r²SCAN gives AgSc2YN (space group P4/mmm) an absorption cross section per unit volume of a small sphere in water from 400 to 700 nm of 18 μm²/μm³ and an absorption cross section per unit volume of a small sphere in water from 700 to 1350 nm of 7.7 μm²/μm³.